Task: estimate the DFT-PBEsol result for MgCd2ZnSe4 (space group Cm) (remark: doubtful).
Answer: mean electronic dielectric constant ε_∞ 6.705 and mean long-wavelength refractive index 2.589

Q: What does the RPA on the spins' coupling (on r2SCAN+U's orbitals) give for Cu(H2PO2)2 (space group Pbca) (remark: too small to rank the orders)?
A: The RPA energy difference ΔE = E(AFM) − E(FM) is 0.0 meV per magnetic atom.

Task: estimate the HSE06 + SOC result for LuB2C2 (space group P4/mbm, tetragonal).
Answer: thermoelectric power of the undoped crystal at 300 K with density-of-states scattering 1 μV K⁻¹, thermoelectric power of the undoped crystal at 600 K with density-of-states scattering 2 μV K⁻¹ and thermoelectric power of the undoped crystal at 900 K with density-of-states scattering 2 μV K⁻¹

Task: estimate the r2SCAN with HSE06 band edges result for a P_Si center in 8H-SiC (2b site (1/3, 2/3, 0.38), under the growth conditions most favorable for the defect) (remark: further charges may be stable).
Answer: formation energy with the Fermi level at midgap -0.09 eV

Task: estimate the DFT-r2SCAN result for Ba2Ir2Al3 (space group C2/m, monoclinic).
Answer: density of electronic states at ε_F 0.46 per eV per atom

Q: What does DFT-r2SCAN give for SrRhAs2 (space group Imm2, orthorhombic)?
A: The position of the reflectivity dip is 660 nm and the reflectance at the local minimum of the reflection spectrum is 39 %.

Q: What does DFT-r2SCAN give for NaLiCO3 (space group P1, triclinic)?
A: The effective hole mass at 18 degrees from the direction perpendicular to the a–c plane is 6.5 m₀ and the hole mass 18° off the c-axis is 7.5 m₀.

In experiments on Fe2N (ζ, Pbcn), the saturation moment per atom is 0.033 μB.
Q: What does r2SCAN + SOC give for ε-Fe2N (space group P-31m)?
A: The magnetocrystalline anisotropy K is 1.05 MJ/m³, the magnetic anisotropy energy (MAE) is 0.099 meV per magnetic atom, the μ₀H_a is 3.6 T, the hardness parameter κ is 1.57, the theoretical limit of the magnetic energy product (BH)_max is 106 kJ/m³ and the spin contribution to the magnetization is 0.73 T.

Q: What does DFT-r2SCAN give for SnPtO4 (space group Cmmm, orthorhombic) ((100) in-plane biaxial strain of -1.5%)?
A: The average volume per atom is 11 Å3/atom.

Q: What does r2SCAN+rVV10 give for MoMnNi2 (space group I4/mmm) (remark: doubtful)?
A: The near-Fermi-level density of states (DOS, window half-width ≈ 0.2 eV) is 0.638 states/eV per atom, the average Fermi velocity is 3.360 10⁵ m/s, the spin polarization around the Fermi energy is -30.56 % and the highest spin moment of any atom is 3.006 Bohr magnetons.

Q: What does DFT-r2SCAN give for Sc3Zr2 (space group C2/m)?
A: The saturation magnetic polarisation J_s is 0.13 T and the DOS spin polarization at E_F is -2 %.

Task: estimate the r2SCAN+U result for BaFeF5 (space group C2/c).
Answer: mean Bader effective charge Q_B of Ba 1.77 e, mean Bader effective charge Q_B of Fe 2.14 e and mean Bader effective charge Q_B of F -0.78 e